Calculated properties

| compound | symmetry | functional | remark | result |
|---|---|---|---|---|
| Rb4Au2BiP | #38 | r²SCAN+rVV10 shifted to the HSE06 gap | - | calculated onset above band gap 0.45 eV; onset of direct absorption at 10 per μm 2.30 eV; direct absorption at 589 nm 2.1 per μm; efficiency of an ideal solar cell 0.5 μm thick by direct absorption 21.4 % |
| AgGaPoSe | I212121 | r²SCAN+rVV10 shifted to the HSE06 gap | - | calculated onset above band gap 0.06 eV; onset of direct absorption at 10 per μm 2.07 eV; direct absorption at 589 nm 11 per μm; efficiency of an ideal solar cell 0.5 μm thick by direct absorption 22.0 % |
| CsCuZrSeS2 | #63 | r²SCAN+rVV10 shifted to the HSE06 gap | - | calculated onset above band gap 0.04 eV; onset of direct absorption at 10 per μm 2.50 eV; direct absorption at 589 nm 5.3 per μm; efficiency of an ideal solar cell 0.5 μm thick by direct absorption 27.8 % |
| SmScSe3 | #63 | r²SCAN shifted to the HSE06 gap | 4f levels left out | calculated onset above band gap 1.02 eV; onset of direct absorption at 10 per μm 2.76 eV; direct absorption at 589 nm 4.4 per μm; efficiency of an ideal solar cell 0.5 μm thick by direct absorption 9.5 % |
| BiAsSe3 | #160 | r²SCAN shifted to the HSE06 gap + spin-orbit coupling | - | calculated onset above band gap 0.10 eV; onset of direct absorption at 10 per μm 1.32 eV; direct absorption at 589 nm 65 per μm; efficiency of an ideal solar cell 0.5 μm thick by direct absorption 13.6 % |
| Rb2CeSnS4 | #10 | r²SCAN+rVV10 shifted to the HSE06 gap | - | calculated onset above band gap 0.15 eV; onset of direct absorption at 10 per μm 1.48 eV; efficiency of an ideal solar cell 0.5 μm thick by direct absorption 24.6 % |
| Li2YPuS4 | #10 | r²SCAN shifted to the HSE06 gap | - | calculated onset above band gap 0.22 eV; onset of direct absorption at 10 per μm 2.87 eV; direct absorption at 589 nm 3.1 per μm; efficiency of an ideal solar cell 0.5 μm thick by direct absorption 21.0 % |
| LaAcIn2Se4 | #10 | r²SCAN+rVV10 shifted to the HSE06 gap | - | calculated onset above band gap 0.80 eV; onset of direct absorption at 10 per μm 3.00 eV; direct absorption at 589 nm 0.37 per μm; efficiency of an ideal solar cell 0.5 μm thick by direct absorption 11.2 % |
| RbK2BN2 | #139 | r²SCAN shifted to the HSE06 gap | - | calculated onset above band gap 1.03 eV; onset of direct absorption at 10 per μm 5.00 eV; direct absorption at 589 nm 0.00 per μm; efficiency of an ideal solar cell 0.5 μm thick by direct absorption 2.1 % |
| MnGa2Se4 | I-42m | r²SCAN shifted to the HSE06 gap | - | calculated onset above band gap 0.13 eV; onset of direct absorption at 10 per μm 3.24 eV; direct absorption at 589 nm 1.3 per μm; efficiency of an ideal solar cell 0.5 μm thick by direct absorption 19.4 % |
| KCmTe4 | #125 | r²SCAN+rVV10 shifted to the HSE06 gap | - | calculated onset above band gap 0.84 eV; onset of direct absorption at 10 per μm 1.83 eV; direct absorption at 589 nm 24 per μm; efficiency of an ideal solar cell 0.5 μm thick by direct absorption 13.2 % |
| Cm2MoN4 | #70 | r²SCAN shifted to the HSE06 gap | - | calculated onset above band gap 0.38 eV; onset of direct absorption at 10 per μm 3.05 eV; direct absorption at 589 nm 0.31 per μm; efficiency of an ideal solar cell 0.5 μm thick by direct absorption 15.5 % |
| Na2MnSnSe4 | I-4 | r²SCAN+rVV10 shifted to the HSE06 gap | - | calculated onset above band gap 0.07 eV; onset of direct absorption at 10 per μm 2.62 eV; direct absorption at 589 nm 0.00 per μm; efficiency of an ideal solar cell 0.5 μm thick by direct absorption 16.0 % |
| In3AlF6 | Fmmm | r²SCAN shifted to the HSE06 gap | - | calculated onset above band gap 0.09 eV; onset of direct absorption at 10 per μm 2.09 eV; efficiency of an ideal solar cell 0.5 μm thick by direct absorption 24.5 % |
| Cs2TaI4Br2 | #12 | r²SCAN+rVV10 shifted to the HSE06 gap | - | calculated onset above band gap 1.14 eV; onset of direct absorption at 10 per μm 2.52 eV; direct absorption at 589 nm 0.20 per μm; efficiency of an ideal solar cell 0.5 μm thick by direct absorption 7.3 % |
| Tl4TeCl2 | #122 | r²SCAN shifted to the HSE06 gap + spin-orbit coupling | - | calculated onset above band gap 0.32 eV; onset of direct absorption at 10 per μm 2.12 eV; direct absorption at 589 nm 9.6 per μm; efficiency of an ideal solar cell 0.5 μm thick by direct absorption 23.6 % |